Simulation summary

A potassium interstitial defect (K_i) in amorphous GeO2 (averaged over sites, E_F = E_VBM, μ_K from bcc K) was studied in r2SCAN (remark: the same calculation in HSE06 failed its lab check; a learned potential made the glass), where its formation energy of the defect with charge +1 equals -5.83 eV. Within r2SCAN, Ni on Ga's site in amorphous InGaZnO4 (mean over sites, Fermi level at the valence band's top, against fcc Ni and α-Ga) (remark: the same calculation in HSE06 failed its lab check; a learned potential made the glass) is found to have a formation energy of the defect with charge +1 of 3.12 eV, a formation energy of the defect with charge 0 of 3.16 eV and a formation energy of the defect with charge -1 of 4.38 eV.